Computed values

HSE predicts that melt-quenched amorphous Te₈₁Ga₁₁Ge₈ (remark: a learned potential made the glass) has a theoretical gap without tail states of 1.20 eV.
HSE gives melt-quenched amorphous Se₄₃Ge₂₈As₁₈Si₁₁ (remark: a learned potential made the glass) a theoretical gap without tail states of 1.903 eV.
HSE predicts that melt-quenched amorphous S₃₂.₅As₂₇Se₂₄.₅Ga₁₀Ge₆ (remark: a learned potential made the glass) has a theoretical gap without tail states of 2.379 eV.
HSE predicts that melt-quenched amorphous Se₅₅Ge₃₁Sb₁₄ (remark: a learned potential made the glass) has a theoretical gap without tail states of 1.92 eV.